Simulation summary

| crystal | space group | theory | result |
|---|---|---|---|
| CuMo<sub>2</sub>Ti<sub>3</sub> | No. 123 | TPSS | unit cell volume (Z = 1) 91.06 Å³ |
| CrGeO<sub>2</sub> | No. 166 | r²SCAN | unit-cell volume (hexagonal axes) 140.4 Å³; number of atoms in the cell 12 |
| CuThLiP<sub>2</sub> | No. 156 | LDA | unit cell volume (5 atoms) 89.20 Å³ |
| BaCo2AsPO8 | R3 | GGA-PBE | unit cell volume (hexagonal axes, Z = 3) 509.5 Å³ |
| NbRuAs | F-43m | GGA-PBEsol | volume of the unit cell (12 atoms) 205.5 Å³ |
| TaVS<sub>4</sub> | No. 2 | GGA-PBEsol | unit cell volume (24 atoms) 418.8 Å³ |
| HfS<sub>2</sub> (hafnium disulfide) | No. 225 | GGA-PBEsol | conventional cell volume 233.6 Å³; number of atoms in the cell 12; volume per atom 19.47 Å³ |
| Ni<sub>2</sub>YO<sub>6</sub> | No. 162 | PET-OMat-S (machine-learned potential) | conventional cell volume 99.74 Å³; number of formula units Z 1 |
| HfCaBaO<sub>4</sub> | No. 62 | HSE | volume of the unit cell 439.6 Å³; number of formula units Z 4 |
| GaAl | No. 38 | r²SCAN | unit cell volume 210.1 Å³; number of formula units Z 6 |
| Pd<sub>4</sub>Sr<sub>7</sub>O<sub>15</sub> | No. 7 | r²SCAN | volume of the unit cell (Z = 2) 732.7 Å³ |
| Fr2S3 | Cmc21 | PET-MAD-S 1.6+D3(BJ) (machine-learned potential) | unit cell volume 721.2 Å³; number of formula units Z 4 |